Computed values

Ca4PtO6 (space group R-3c) (temp. 600 K) was studied in r2SCAN meta-GGA, where its cubic forces at classical thermal displacements percent of harmonic equals 22, its four phonon percent of heat carrying phonons scattering equals 16 and its tunnelling percent of conductivity equals 32.
Within r2SCAN+rVV10, BaSrMgSe3 (space group Pnma) (temp. 300 K) is found to have a cubic forces at classical thermal displacements percent of harmonic of 19, a four phonon percent of heat carrying phonons scattering of 11 and a tunnelling percent of conductivity of 10.
B2 TiCo (temp. 600 K) was studied in r2SCAN meta-GGA, where its cubic forces at classical thermal displacements percent of harmonic equals 15, its four phonon percent of heat carrying phonons scattering equals 27 and its tunnelling percent of conductivity equals 1.
Within r2SCAN+rVV10, Ag2MnGaSe4 (space group I-4) (temp. 300 K) is found to have a cubic forces at classical thermal displacements percent of harmonic of 25, a four phonon percent of heat carrying phonons scattering of 30 and a tunnelling percent of conductivity of 11.
SnSiS3 (space group P21/c) (at 300 K) was studied in r2SCAN+rVV10, where its cubic forces at classical thermal displacements percent of harmonic equals 17, its four phonon percent of heat carrying phonons scattering equals 15 and its tunnelling percent of conductivity equals 12.
Within r2SCAN meta-GGA, FeGa3 (space group P42/mnm) (at 300 K) is found to have a cubic forces at classical thermal displacements percent of harmonic of 14, a four phonon percent of heat carrying phonons scattering of 7 and a tunnelling percent of conductivity of 4.
Within r2SCAN meta-GGA, Tm2ZnS4 (space group Pnma) (at 300 K) is found to have a cubic forces at classical thermal displacements percent of harmonic of 20, a four phonon percent of heat carrying phonons scattering of 7 and a tunnelling percent of conductivity of 4.
Within r2SCAN+rVV10, Cu(NO3)2 (space group P-1) (temp. 300 K) is found to have a cubic forces at classical thermal displacements percent of harmonic of 13, a four phonon percent of heat carrying phonons scattering of 18 and a tunnelling percent of conductivity of 6.
BaSiO3 (space group C2/c) (temp. 300 K) was studied in r2SCAN meta-GGA, where its cubic forces at classical thermal displacements percent of harmonic equals 14, its four phonon percent of heat carrying phonons scattering equals 5 and its tunnelling percent of conductivity equals 11.
Within r2SCAN meta-GGA, RuOF3 (space group P212121) (temp. 300 K) is found to have a cubic forces at classical thermal displacements percent of harmonic of 15, a four phonon percent of heat carrying phonons scattering of 11 and a tunnelling percent of conductivity of 5.
Within r2SCAN+rVV10, ordered ZnTe0.5Se0.5 (space group P-4m2) (temp. 600 K) is found to have a cubic forces at classical thermal displacements percent of harmonic of 30, a four phonon percent of heat carrying phonons scattering of 28 and a tunnelling percent of conductivity of 2.
Within r2SCAN+U, GaCrSnO6 (space group P42nm) (at 300 K) is found to have a cubic forces at classical thermal displacements percent of harmonic of 15, a four phonon percent of heat carrying phonons scattering of 6 and a tunnelling percent of conductivity of 10.
Sr2Cu2O5 (space group Pbam) (temp. 300 K) was studied in r2SCAN meta-GGA, where its cubic forces at classical thermal displacements percent of harmonic equals 21, its four phonon percent of heat carrying phonons scattering equals 10 and its tunnelling percent of conductivity equals 13.
Within r2SCAN+rVV10, Tl2SiS3 (space group P-1) (temp. 300 K) is found to have a cubic forces at classical thermal displacements percent of harmonic of 19, a four phonon percent of heat carrying phonons scattering of 20 and a tunnelling percent of conductivity of 26.
Within r2SCAN+U, 1T-Li2MnO2 (temp. 300 K) is found to have a cubic forces at classical thermal displacements percent of harmonic of 18, a four phonon percent of heat carrying phonons scattering of 10 and a tunnelling percent of conductivity of 6.
Within r2SCAN meta-GGA, Ir5Sn7 (space group I4mm) (at 300 K) is found to have a cubic forces at classical thermal displacements percent of harmonic of 17, a four phonon percent of heat carrying phonons scattering of 5 and a tunnelling percent of conductivity of 9.
CsZn4P3 (space group P4/mmm) (temp. 300 K) was studied in r2SCAN meta-GGA, where its cubic forces at classical thermal displacements percent of harmonic equals 25, its four phonon percent of heat carrying phonons scattering equals 15 and its tunnelling percent of conductivity equals 7.
Within r2SCAN meta-GGA, CaIr2P2 (space group P3221) (temp. 300 K) is found to have a cubic forces at classical thermal displacements percent of harmonic of 16, a four phonon percent of heat carrying phonons scattering of 3 and a tunnelling percent of conductivity of 3.
Within r2SCAN meta-GGA, La(SO4)Cl (space group P21/c) (at 300 K) is found to have a cubic forces at classical thermal displacements percent of harmonic of 13.
Mg2Al2S5 (space group P-3m1) (temp. 600 K) was studied in r2SCAN+rVV10, where its cubic forces at classical thermal displacements percent of harmonic equals 25, its four phonon percent of heat carrying phonons scattering equals 12 and its tunnelling percent of conductivity equals 5.
Within r2SCAN+U+rVV10, MoOF3 (space group Cm) (at 300 K) is found to have a cubic forces at classical thermal displacements percent of harmonic of 17, a four phonon percent of heat carrying phonons scattering of 21 and a tunnelling percent of conductivity of 8.
Within r2SCAN+U, V2(SO4)3 (space group C2/c) (temp. 300 K) is found to have a cubic forces at classical thermal displacements percent of harmonic of 14.
zircon-type TbAsO4 (temp. 300 K) was studied in r2SCAN meta-GGA, where its cubic forces at classical thermal displacements percent of harmonic equals 14, its four phonon percent of heat carrying phonons scattering equals 5 and its tunnelling percent of conductivity equals 3.
Within r2SCAN+U, MnFe(PO4)2 (space group Pmn21) (temp. 600 K) is found to have a cubic forces at classical thermal displacements percent of harmonic of 18, a four phonon percent of heat carrying phonons scattering of 16 and a tunnelling percent of conductivity of 25.